DFT results

## titanium cobalt rhodium silicide TiCoRhSi (F-43m)
r²SCAN results
interband transition threshold: 0.87 eV
solar absorptance of an opaque sample: 51 %
T_lum (film thickness 10 nm): 20 %
avg. Im ε_inter for λ from 800 to 2500 nm: 11